We ran r²SCAN+rVV10 on C<sub>12</sub>H<sub>9</sub>ClN<sub>2</sub>S (No. 2) and found that its electron m* at 10° relative to [111] is 1.9 m_e, its electron effective mass at 16° from the b axis is 5.2 m_e and its electron m* at 24° relative to [10−1] is 27 m_e.